Crystal; Space group; Theory; Atomisation energy per atom [eV/atom]
Heusler LiPd2Ge; Fm-3m, #225; r2SCAN meta-GGA; 4.00